{"compound": "S4SiTl4", "space_group": "Cc, #9", "method": "DFT-PBE", "unit cell volume (Z = 4) [Å³]": 1090}
{"compound": "antifluorite K2S", "method": "PET-MAD (a learned potential that was trained on r²SCAN), at its own relaxed structure and not DFT's", "unit cell volume [Å³]": 403.0, "number of atoms in the cell": 12, "volume per atom [Å³]": 33.58}
{"compound": "CaCd2Sb2", "space_group": "P-3m1", "method": "PET-OMAD-S (machine-learned potential)", "unit cell volume [Å³]": 139.1, "number of formula units Z": 1}
{"compound": "In3N4Y", "space_group": "C2/m, #12", "method": "PET-OMat-S (machine-learned potential)", "unit cell volume [Å³]": 215.7, "number of formula units Z": 2}
{"compound": "GdInSr2Te4", "space_group": "I4/mmm, #139", "method": "DFT-r2SCAN", "unit cell volume (16 atoms) [Å³]": 574.1}
{"compound": "F6InLiRb2", "space_group": "Fm-3m, #225", "method": "DFT (LDA)", "unit cell volume (40 atoms) [Å³]": 548.0, "volume per atom [Å³]": 13.70}
{"compound": "Rb3Ce2USe6", "space_group": "C2/m", "method": "r²SCAN+rVV10", "unit cell volume [Å³]": 785.3, "number of formula units Z": 2, "volume per atom [Å³]": 32.72}
{"compound": "AuLaSnZn2", "space_group": "I4mm, #107", "method": "PET-MAD-S 1.6 (machine-learned potential)", "unit cell volume [Å³]": 218.4, "number of atoms in the cell": 10, "volume per atom [Å³]": 21.84}
{"compound": "Cs7InSe16Zn12", "space_group": "Cm, #8", "method": "DFT-HSE06", "unit cell volume (Z = 2) [Å³]": 2097}
{"compound": "AlBi4GaSb6", "space_group": "Pm, #6", "method": "DFT-r2SCAN", "unit cell volume [Å³]": 387.6, "number of formula units Z": 1, "volume per atom [Å³]": 32.30}
{"compound": "CaCuLaPd", "space_group": "Pm, #6", "method": "HISS", "unit cell volume (4 atoms) [Å³]": 101.7}
{"compound": "CoPd4Y5", "space_group": "P4/mmm, #123", "method": "PET-OMat-S (machine-learned potential)", "unit cell volume [Å³]": 211.8, "number of formula units Z": 1}